Computed values

L12 PbPt3 / r²SCAN+SOC (remark: The undoped crystal's own electrons and holes change the coefficient by 10 μV/K or more up to 10²¹ per cm³ at 300 K, up to 10²¹ at 600 K and up to 10²¹ at 900 K, and the second set's often at heavier doping and lower temperature too. Those values hang on the overlap, and on giving electrons and holes the same relaxation time. HSE06 gives these bands no gap) / undoped Seebeck coefficient (300 K): 28 μV/K / undoped Seebeck coefficient (600 K): 25 μV/K / undoped Seebeck coefficient (900 K): 13 μV/K